Al<sub>4</sub>SiC<sub>2</sub> in P3, No. 143 by r2SCAN -> volume of the unit cell (Z = 9) 842.3 Å³
PbGe4S2Se3 in R3m by PET-OMat-S (machine-learned potential) -> volume of the unit cell (hexagonal axes, Z = 3) 718.8 Å³, volume per atom 23.96 Å³
yttrium(III) iodide (YI<sub>3</sub>) in R-3, No. 148 by r2SCAN+D4 -> volume of the unit cell (hexagonal axes) 1044 Å³, number of atoms in the cell 24
ScNiSn in Pnma, No. 62 by MACE-MPA-0 (machine-learned potential) -> volume of the unit cell 220.3 Å³, number of formula units Z 4
Sc2Ni4Al3C3 in Cmcm by PBE -> volume of the unit cell 583.7 Å³, number of atoms in the cell 48, volume per atom 12.16 Å³
tetrarooseveltite (bismuth(III) arsenate) by PBEsol -> volume of the unit cell (Z = 4) 302.4 Å³
MnFe<sub>4</sub>Co<sub>2</sub>Pd in I4/mmm, No. 139 by MACE-MPA-0 (machine-learned potential) -> volume of the unit cell (Z = 2) 196.5 Å³, volume per atom 12.28 Å³
Si<sub>5</sub>Ge in P3m1, No. 156 by GFN1-xTB (tight binding) -> volume of the unit cell 133.9 Å³, number of formula units Z 1
ε-tantalum mononitride in P-62m, No. 189 by PET-OMAD-S (machine-learned potential) -> volume of the unit cell (Z = 3) 67.47 Å³
PbSi2C2Sn in P3m1 by rev-vdW-DF2 -> volume of the unit cell 200.3 Å³, number of atoms in the cell 12
Ba3PtO4 in I4/mmm by PBEsol -> volume of the unit cell (Z = 2) 282.3 Å³
RbHf<sub>2</sub>ZrNbN<sub>5</sub> in R3m, No. 160 by r2SCAN -> volume of the unit cell (hexagonal axes) 395.4 Å³, number of formula units Z 3
KYbSi<sub>2</sub>O<sub>6</sub> in C2/c, No. 15 by r2SCAN -> volume of the unit cell 515.6 Å³, number of atoms in the cell 40
Hg<sub>2</sub>Be<sub>2</sub>SSe<sub>3</sub> in P3m1, No. 156 by PBEsol -> volume of the unit cell (8 atoms) 172.8 Å³
Cs<sub>2</sub>PbBi<sub>2</sub> in C2/m, No. 12 by r2SCAN+rVV10 -> volume of the unit cell (20 atoms) 874.4 Å³
NbVB<sub>3</sub> in Cmcm, No. 63 by r2SCAN -> volume of the unit cell 183.4 Å³, number of formula units Z 4
Sn<sub>3</sub>Ge<sub>3</sub>Si<sub>2</sub> in P3m1, No. 156 by PBEsol -> volume of the unit cell (8 atoms) 210.0 Å³
Zn4InScO7 in P63/mmc by SevenNet-l3i5 (machine-learned potential) -> volume of the unit cell 334.5 Å³, number of formula units Z 2
K2LiInF6 in Fm-3m by r2SCAN -> volume of the unit cell (40 atoms) 552.8 Å³
Ga2NSb in P3m1 by PBEsol -> volume of the unit cell 74.29 Å³, number of atoms in the cell 4, volume per atom 18.57 Å³
MnIr<sub>2</sub>O<sub>5</sub> in P6<sub>3</sub>/mmc, No. 194 by r2SCAN+U -> volume of the unit cell (Z = 2) 178.6 Å³, volume per atom 11.16 Å³
AgCuHgGeS<sub>4</sub> in I-4, No. 82 by LDA -> volume of the unit cell (Z = 2) 324.7 Å³, volume per atom 20.29 Å³
Ti<sub>3</sub>V<sub>2</sub>N<sub>4</sub> in C2/m, No. 12 by PET-MAD-S 1.6 (machine-learned potential) -> volume of the unit cell 177.6 Å³, number of atoms in the cell 18, volume per atom 9.867 Å³
TeSiO4 in Cmmm by PBEsol -> volume of the unit cell (Z = 2) 131.5 Å³
beta′-TiCu<sub>4</sub> by HSE06 -> volume of the unit cell (10 atoms) 126.3 Å³
BaCaNI in Pmm2, No. 25 by PBEsol+D3(BJ) -> volume of the unit cell 125.8 Å³, number of atoms in the cell 4, volume per atom 31.46 Å³
IrPd in P4/mmm, No. 123 by MACE-MPA-0 (machine-learned potential) -> volume of the unit cell (Z = 1) 29.39 Å³
MgCdO<sub>2</sub> in P3m1, No. 156 by AM05 -> volume of the unit cell 57.41 Å³, number of atoms in the cell 4
TeSe<sub>2</sub> in P-1, No. 2 by r2SCAN+rVV10 -> volume of the unit cell 255.2 Å³, number of formula units Z 3
Ti<sub>2</sub>Ni<sub>2</sub>Cu in P4/mbm, No. 127 by r2SCAN -> volume of the unit cell 132.6 Å³, number of atoms in the cell 10, volume per atom 13.26 Å³
Mg₄TaPN₆ in Cm, #8 by PBEsol -> volume of the unit cell 289.6 Å³, number of formula units Z 2, volume per atom 12.07 Å³
Na<sub>3</sub>TaSe<sub>3</sub>S in Cm, No. 8 by SevenNet-0 (machine-learned potential) -> volume of the unit cell 506.6 Å³, number of formula units Z 2